Crystal & Symmetry & Method & Remark & Result \\
\hline
K2NaMoF6 & Fm-3m & PET-OMat-S (machine-learned potential) & - & cell volume V 656.3 Å³; number of formula units Z 4 \\
NbTaW2 & P4/mmm & DFT-PBEsol & - & cell volume V 65.80 Å³; number of formula units Z 1 \\
CaSb & P63/mmc & BLYP & - & cell volume V 138.3 Å³; number of formula units Z 2; volume per atom 34.57 Å³ \\
Ge9Sn & Imm2 & GFN1-xTB (tight binding) & - & cell volume V 499.8 Å³; number of formula units Z 2 \\
I6Pb2Sn & P-3m1 & r2SCAN+rVV10 & - & cell volume V (9 atoms) 375.9 Å³ \\
zinc silicate & R-3 & rev-vdW-DF2 & - & cell volume V (hexagonal axes, 126 atoms) 1595 Å³; volume per atom 12.66 Å³ \\
BaSn & P63/mmc & PET-OMat-S (machine-learned potential) & - & cell volume V 178.1 Å³; number of atoms in the cell 4; volume per atom 44.53 Å³ \\
CdCl2 & P-3m1 & SevenNet-l3i5+D3(BJ) (machine-learned potential) & - & cell volume V 223.2 Å³; number of atoms in the cell 9 \\
AuGaO2 & P4mm & DFT (LDA) & - & cell volume V 48.92 Å³; number of atoms in the cell 4; volume per atom 12.23 Å³ \\
Al3Ge2NiY3 & P-62m & DFT-r2SCAN & - & cell volume V 173.4 Å³; number of atoms in the cell 9 \\
AsKSe3 & Immm & MACE-MPA-0 (machine-learned potential) & doubtful: it relaxed to a cell whose proportions differ from the given one's by over 8% & cell volume V (20 atoms) 653.1 Å³ \\
La2Pd4AuSb3 & P-4m2 & DFT-r2SCAN & - & cell volume V 223.5 Å³; number of formula units Z 1; volume per atom 22.35 Å³ \\